DFT results

formula	symmetry	case	method	remark	result
triclinic AlGaMn4	P-1	-	r²SCAN	-	log moment slope with log volume 0.77; hydrostatic bulk modulus 83.7 GPa
LiTiCoSi	F-43m	-	r²SCAN	-	mean Bader basin volume (Li) 2.7 Å³; mean Bader basin volume (Ti) 10.2 Å³; mean Bader basin volume (Co) 15.6 Å³; mean Bader basin volume (Si) 17.8 Å³
BaMnS2O8	R-3	-	PBEsol	-	largest spin moment on one atom 4.523 μB
orthorhombic CoSBr	Pmmn	-	r2SCAN+rVV10 shifted to the HSE06 gap	-	refractive index at 589 nm (along a) 3.61; refractive index at 589 nm (along b) 3.12; refractive index at 589 nm (along c) 3.12
orthorhombic Al2ZnPd8	Immm	-	r²SCAN	-	absorption of a small sphere in water (400 to 700 nm) 17 μm²/μm³; absorption of a small sphere in water (700 to 1350 nm) 5.0 μm²/μm³
CrTa2O6	P21/c	-	r2SCAN+U	-	electron effective mass 1.50 electron masses
alpha-tin	Fd-3m	+1.2% biaxial strain in the (001) plane	r²SCAN	-	density of states within about 0.2 eV of the Fermi level 0.036 states/eV per atom; energy relative to the unstrained cell 2.118 meV/atom; mean in-plane stress, positive in tension 0.787 GPa
cubic GeV4Te4S4	F-43m	-	r²SCAN	may be too low, without LO-TO splitting	highest phonon frequency 408 cm-1
rhombohedral Ca3LiSbO6	R-3c	121Sb Mössbauer parameters	r²SCAN	-	isomer shift against InSb (Sb) 8.28 mm/s; quadrupole coupling (Sb) 0.06 mm/s; field gradient Vzz (Sb) -0.135 ×10²¹ V/m²; field gradient's asymmetry (Sb) 0.00
triclinic C17H19MnO2	P-1	-	r2SCAN+rVV10	-	field gradient Vzz (Mn) -4.69 ×10²¹ V/m²; field gradient's asymmetry (Mn) 0.14; quadrupole coupling size (Mn) 37.5 MHz; highest NQR line (Mn) 11.2 MHz
Nb2O3	R-3	at 600 K	r²SCAN	-	cubic forces at classical thermal displacements percent of harmonic 19; four phonon percent of heat carrying phonons scattering 4; tunnelling percent of conductivity 6
Li2Pd(SO4)2	P-1	-	r²SCAN	-	hole mass (at 5° from [110]) 5.7 m_e; hole mass (at 13° from [1−10]) 20 m_e